DFT-r2SCAN gives orthorhombic HfTi2NiIr2Al3 (Amm2) a resistivity times mean free path along worst axis of 305 ×10⁻¹⁶ Ω m².
DFT-r2SCAN gives a neutral Ge vacancy (V_Ge) in monoclinic Y2GeO5 (C2/c) (Ge-rich limit) a change of net moment of 0.0 μB.
MS-B86bl predicts that trigonal TiMo2S2Se4 (P3m1) has a theoretical band gap of 0.00 eV.
r2SCAN+rVV10 gives tetragonal Sr4AlBi4 (P4_2/nmc) a plasma frequency of 1.72 eV, a rms Fermi velocity of 2.85 ×10⁵ m/s, a resistivity times mean free path of 52.1 ×10⁻¹⁶ Ω m², a lowest plasma frequency of 1.66 eV, a highest plasma frequency of 1.75 eV and a resistivity times mean free path along best axis of 50.5 ×10⁻¹⁶ Ω m².